Calculated properties

Task: estimate the HSE06 result for K2MgGeTe4 (I-42m).
Answer: calculated VBM–CBM gap 1.34 eV

Task: estimate the a fit to the RPA's screening (on r²SCAN's bands) result for Cs2SnO3 (C2/m).
Answer: screening parameter μ 1.26 Å⁻¹

Q: What does r²SCAN give for the (110) surface plane of rutile ZnF2?
A: The VBM depth below vacuum is 8.40 eV.

Q: What does HSE06 give for Tl4Pu3ZrS8 (R-3m)?
A: The calculated VBM–CBM gap is 0.00 eV.

Task: estimate the r²SCAN + SOC result for AgP3S6 (P2/c).
Answer: intrinsic conductivity per unit relaxation time (σ/τ) along the best-conducting principal axis at T = 900 K 0.00011 ×10¹⁸ per Ω m s, second-highest principal conductivity over scattering time at 900 K without doping 0.00011 ×10¹⁸ per Ω m s and smallest eigenvalue of the σ/τ tensor at zero doping and 900 K 3.5e-05 ×10¹⁸ per Ω m s

Q: What does G₀W₀@r²SCAN, before the exciton give for Al2Ge5O13 (P-1)?
A: The calculated G₀W₀ quasiparticle gap (excitonic effects neglected) is 5.72 eV.

Task: estimate the HSE06+BSE result for CdO2 (Pa-3) (at the lattice parameters of MgO2).
Answer: lowest direct exciton binding energy 0.882 eV, excitation energy of the lowest-lying bright excitonic state 3.167 eV and refractive index n at 589 nm with electron-hole interaction 1.968

Task: estimate the RPA+ on r²SCAN's orbitals result for diffusion of hafnium-site strontium via hafnium vacancies in monoclinic HfO2 (q = -6) (remark: The guest and the vacancy have formal charges of one sign, so they may repel, and be kept together only by the definition; this method missed its lab check).
Answer: ΔEm for migration in the (1 0 0) plane 3.44 eV

Q: What does r²SCAN+rVV10 give for P2O3F4 (Pcca)?
A: The shortest P–O distance is 1.45 Å and the shortest P–F distance is 1.53 Å.

Q: What does AM05 give for ScAu4Zn3 (P4/mmm) (at the lattice parameters of TiAu4Zn3)?
A: The density of electronic states g(E) within roughly 0.2 eV on either side of the Fermi level is 0.327 states/eV per atom.

Task: estimate the r²SCAN result for Eu2HgSeTe2 (I4/mmm).
Answer: atomic volume 32.0 Å³ per atom

Task: estimate the r²SCAN+rVV10 result for Na2SrPbCl6 (R3).
Answer: electron effective mass m* 1.30 m₀

Q: What does r²SCAN+rVV10 give for CaAs2P (P-1)?
A: The modulus of elasticity in shear is 29 GPa and the Young's modulus of elasticity is 73 GPa.

Q: What does r²SCAN + SOC give for conduction electrons in ScCl3 (R-3) (remark: The electrons are so heavy that they may hop rather than move in bands, which the calculation assumes)?
A: The maximum power factor divided by relaxation time at 300 K is 22 ×10¹⁰ W/(m K² s), the maximum power factor divided by relaxation time at 600 K is 24 ×10¹⁰ W/(m K² s) and the maximum power factor divided by relaxation time at 900 K is 22 ×10¹⁰ W/(m K² s).

Q: What does PBEsol give for PaSn4 (I4/m)?
A: The ω_log is 9.6 meV and the product λ⟨ω²⟩ of EPC constant and mean square phonon frequency is 46 meV².

Q: What does r²SCAN give for K2UAs2O9 (Pmmn)?
A: The hull distance is 0.0 meV per atom, the cohesion energy is 4.92 eV/atom, the density is 4.31 g cm⁻³ and the formation energy per atom including spin-orbit coupling is -2.179 eV/atom.

Q: What does HSE06 give for Y3AlSe6 (Cmc21)?
A: The ε∞ is 6.36, the refractive index (RI) is 2.52, the birefringence Δn is 0.051, the reflectivity below the band gap is 0.187 and the electronic polarizability volume is 39.4 Å³ per formula unit.

Task: estimate the r²SCAN+rVV10 with HSE06 band edges result for Se on Cd's site in CdSe (P63mc) (site 2a at 0 0 0) (remark: further charges may be stable).
Answer: (2+/+) thermodynamic transition level above the valence band edge 0.16 eV, (2+/+) thermodynamic transition level below the conduction band edge 1.40 eV, (+/0) thermodynamic transition level above the valence band edge 0.50 eV, (+/0) thermodynamic transition level below the conduction band edge 1.06 eV, (0/2-) thermodynamic transition level above the valence band edge 1.53 eV and (0/2-) thermodynamic transition level below the conduction band edge 0.02 eV

Task: estimate the r²SCAN result for PaO(PO4) (C2/c).
Answer: calculated minimum direct band gap with spin-orbit coupling 3.12 eV

Q: What does r²SCAN+rVV10 give for the (010) surface plane of NpI3 (Cmcm) (I termination above 2 I)?
A: The atom-projected moment m of the Np atoms closest to the surface is 3.86 μB.

Task: estimate the r²SCAN+rVV10 result for C2H6N4O (P21/c).
Answer: C-projected mean phonon frequency 918 1/cm, H-projected mean phonon frequency 1728 1/cm, O-projected mean phonon frequency 474 1/cm and N-projected mean phonon frequency 619 1/cm

Task: estimate the r²SCAN result for ordered InSn0.5Si0.5P2 (Fmm2) (at a temperature of 300 K) (remark: metallic, and in good metals electrons carry most of the heat; the lattice part leaves out scattering by electrons, so may be too high).
Answer: κL 8.2 W/(m K), lattice thermal conductivity without isotope scattering 8.4 W/(m K), lattice thermal conductivity at a grain size of 100 nm 3.7 W/(m K), lattice thermal diffusivity (D_lat) 5.3 mm²/s, CV per unit volume 1.56 MJ/(m³ K) and heat-capacity-weighted phonon–phonon linewidth in per cent of frequency 1.1

Task: estimate the PBEsol result for Al4NP2Sb (Pm).
Answer: formation enthalpy -0.38 eV/atom

Task: estimate the r²SCAN+DMFT at 600 K with U = 8.9 eV and a fixed double counting result for Li4NiCuN2 (P-3m1) (u: 8.9, double counting: fixed, bands: r2scan, kelvin: 600).
Answer: magnetic-ion PDOS normalized to the total DOS at the poorer DMFT gap edge (0 when the gap is absent or determined by a wide band) 53 %